Simulation summary

Sr6Ni5O15 [R32] was studied in r²SCAN+U, where its hole mass (in the ab plane) equals 48 m_e and its hole mass (along c) equals 10 m_e.
Within r²SCAN with HSE06 band edges, a Vac$_{\mathrm{Se}}$ center in ZnAlPSe [R3m] (in the growth regime where the defect forms most readily) (remark: further charges may be stable) is found to have a formation energy with Fermi level in mid gap of 2.28 eV.
wurtz-stannite Cu$_2$MgSiSe$_4$ was studied in DFT-r2SCAN, where its field gradient Vzz (Cu) equals -1.49 ×10²¹ V/m², its field gradient's asymmetry (Cu) equals 0.93, its quadrupole coupling size (Cu) equals 7.93 MHz, its highest NQR line (Cu) equals 4.50 MHz, its field gradient Vzz (Mg) equals 0.43 ×10²¹ V/m² and its field gradient's asymmetry (Mg) equals 0.07.
La$_4$NiRh [P2$_1$/m] was studied in DFT-r2SCAN, where its permittivity at 633 nm (ε1) equals -5.0 and its permittivity at 633 nm (ε2) equals 18.